compound	space group	case	functional	result
La<sub>2</sub>Ag<sub>4</sub>Zn<sub>5</sub>	Fmmm	-	r²SCAN	number of 3d electrons per zinc atom in filled states 10; centre of gravity of the occupied Zn 3d states with respect to the Fermi energy -7.44 eV
Cd<sub>5</sub>TeS<sub>4</sub> (120)	I-4	-	r2SCAN+rVV10	γ<sub>surf</sub> 0.52 J m-2
Ir<sub>6</sub>Al<sub>5</sub>Si	Cmmm	-	r²SCAN	E<sub>form</sub> -0.89 eV per atom
LaRuSi<sub>2</sub>	P2<sub>1</sub>/m	-	r²SCAN	lattice vibrational free energy at 50 K 40 meV/atom; lattice vibrational free energy at 100 K 38 meV/atom; lattice vibrational free energy at 200 K 23 meV/atom; lattice vibrational free energy at 298 K -1 meV/atom; lattice vibrational free energy at 600 K -117 meV/atom; lattice vibrational free energy at 1000 K -330 meV/atom
CoPtF<sub>6</sub>	R-3	-	r2SCAN+U	square root of the per-axis mean-square displacement (MSD) of Co at 0 K 0.041 Å; square root of the per-axis mean-square displacement (MSD) of Pt at 0 K 0.029 Å; square root of the per-axis mean-square displacement (MSD) of F at 0 K 0.061 Å
KSmTe2	R-3m	at 300 K	r2SCAN+rVV10	cutoff frequency for 50% of the phonon heat transport 51 cm-1; cutoff frequency for 90% of the phonon heat transport 107 cm-1
TiMoCo<sub>6</sub>	P-6m2	-1% biaxial strain in the (0001) plane	r²SCAN	(0001) out-of-plane strain 0.597 %
Na<sub>3</sub>Tl<sub>2</sub>InO<sub>6</sub>	C2/m	-	r²SCAN	bulk-to-shear modulus ratio 1.88; longitudinal sound velocity 4.68 km/s; transverse elastic wave velocity v<sub>t</sub> 2.61 km/s; average sound velocity 2.91 km/s; Debye temperature (Θ<sub>D</sub>) 367 K; minimum phonon thermal conductivity 0.99 W/(m·K)